DFT results

- Na2ZnSiSe4 [I-4]: DFT-r2SCAN conventional cell volume (Z = 2) 408.5 Å³